Within HISS, ordered Rb0.5K0.5TlCu2Te2 (C2/m) is found to have a unit cell volume (24 atoms) of 702.0 Å³ and a volume per atom of 29.25 Å³. Within GGA-PBEsol, Sc2TiIr5B2 (P4/mbm) is found to have a conventional cell volume of 268.0 Å³, a number of formula units Z of 2 and a volume per atom of 13.40 Å³.